Task: estimate the PET-OMat-S (machine-learned potential) result for W4CuAgGa2 (Pm).
Answer: cell volume V (Z = 1) 127.2 Å³

Task: estimate the DFT-r2SCAN result for K3TlF6 (Pn-3).
Answer: unit cell volume (Z = 4) 754.0 Å³

Task: estimate the SevenNet-l3i5 (machine-learned potential) result for LiCo3C (Pm-3m).
Answer: unit cell volume 51.85 Å³, number of formula units Z 1 and volume per atom 10.37 Å³

Q: What does DFT-PBEsol give for NbMn3Pd12 (P4/mmm)?
A: The unit-cell volume (16 atoms) is 231.8 Å³.

Q: What does SevenNet-0 (machine-learned potential) give for aluminium oxide (R3m)?
A: The cell volume (hexagonal axes, Z = 3) is 139.2 Å³.

Q: What does r2SCAN+rVV10 give for Mg2HgSe3 (Cmc21)?
A: The unit-cell volume is 645.8 Å³, the number of atoms in the cell is 24 and the volume per atom is 26.91 Å³.

Task: estimate the HISS result for MoRuCoSi3 (Pmm2).
Answer: unit cell volume (6 atoms) 84.91 Å³ and volume per atom 14.15 Å³

Task: estimate the optB88-vdW result for RbK2I3 (P-3m1).
Answer: cell volume V (6 atoms) 270.8 Å³ and volume per atom 45.13 Å³

Q: What does DFT-r2SCAN give for Y2SbO2 (I4/mmm)?
A: The unit cell volume (10 atoms) is 196.2 Å³.

Q: What does DFT-r2SCAN give for BeZn2P2 (P42/nmc)?
A: The unit cell volume (Z = 8) is 659.2 Å³.

Q: What does r2SCAN+rVV10 give for C12H8CuN5S2 (P-1)?
A: The cell volume (Z = 2) is 639.5 Å³.

Task: estimate the DFT-PBEsol result for MgAg2 (Immm).
Answer: cell volume V 103.5 Å³ and number of atoms in the cell 6

Q: What does DFT-r2SCAN give for Y3Sc2Al5B20 (Cmmm)?
A: The unit cell volume is 1182 Å³, the number of atoms in the cell is 120 and the volume per atom is 9.850 Å³.

Q: What does r2SCAN+SOC give for TiNb5C3 (P31m)?
A: The cell volume V (9 atoms) is 125.3 Å³.

Q: What does r2SCAN+rVV10 give for CuHg2AlS4 (I-4)?
A: The cell volume (Z = 2) is 343.7 Å³.

Q: What does DFT-r2SCAN give for BaZrPt (P4/nmm)?
A: The unit cell volume is 172.9 Å³ and the number of formula units Z is 2.

Task: estimate the DFT-PBEsol result for CuSnAl4O8 (C2/m).
Answer: conventional cell volume (Z = 2) 287.4 Å³

Task: estimate the DFT-PBEsol result for InPS2Se2 (P1).
Answer: conventional cell volume 153.6 Å³ and number of formula units Z 1

Q: What does DFT-r2SCAN give for Be2SiON2 (Cmc21)?
A: The cell volume (Z = 4) is 188.9 Å³.

Q: What does MACE-MPA-0+D3(BJ) (machine-learned potential) give for β-anhydrous magnesium chloride?
A: The volume of the conventional unit cell is 66.61 Å³, the number of atoms in the cell is 3 and the volume per atom is 22.20 Å³.

Q: What does SevenNet-l3i5+D3(BJ) (machine-learned potential) give for YInAl2O6 (Imm2)?
A: The unit cell volume (Z = 2) is 203.2 Å³.

Task: estimate the PBEsol+U result for Sr2YFeO6 (Fm-3m).
Answer: volume of the unit cell (40 atoms) 513.7 Å³

Task: estimate the PET-OMat-S (machine-learned potential) result for Na2SrPbI6 (R3).
Answer: unit cell volume (hexagonal axes) 1300 Å³, number of atoms in the cell 30 and volume per atom 43.33 Å³

Q: What does DFT-r2SCAN give for RbCu2F6 (I41/amd)?
A: The unit cell volume is 519.1 Å³, the number of atoms in the cell is 36 and the volume per atom is 14.42 Å³.